{"formula": "W4Fe", "sg": "I4/m", "xc": "r²SCAN+rVV10", "remark": "another spin order may be lower", "magnetic moment [μB per formula unit]": 2.41}
{"formula": "Li7Nb9O18", "sg": "Cm", "xc": "DFT-r2SCAN", "magnetic moment [μB per formula unit]": 0.00}
{"formula": "In2SiF6", "sg": "P-3m1", "xc": "DFT-r2SCAN", "magnetic moment [μB per formula unit]": 0.00}
{"formula": "corundum-type vanadium sesquioxide", "xc": "BLYP", "remark": "in its own antiferromagnetic order", "magnetic moment [μB per formula unit]": 0.00}
{"formula": "Sc4Sb3S", "sg": "Cmmm", "xc": "r²SCAN+rVV10", "magnetic moment [μB per formula unit]": 0.00}
{"formula": "Cu3P2S8", "sg": "P-3m1", "xc": "r²SCAN+rVV10", "magnetic moment [μB per formula unit]": 3.00}
{"formula": "K2Ti2O5 (potassium dititanate)", "sg": "C2/m", "xc": "DFT-HSE06", "magnetic moment [μB per formula unit]": 0.00}
{"formula": "CoTiRhSe4", "sg": "Cm", "xc": "DFT-r2SCAN", "remark": "other calculations of this phase find no net moment", "magnetic moment [μB per formula unit]": 2.00}